Q: What does DFT-r2SCAN give for YPd3Ga2 (space group #191)?
A: The electric field gradient Vzz at Y is 0.39 ×10²¹ V/m², the Y quadrupolar asymmetry parameter ηQ is 0.00, the electric field gradient Vzz at Pd is -4.24 ×10²¹ V/m², the Pd quadrupolar asymmetry parameter ηQ is 0.90, the magnitude of e²qQ/h at the Pd site is 67.7 MHz and the max. NQR freq. (Pd) is 18.2 MHz.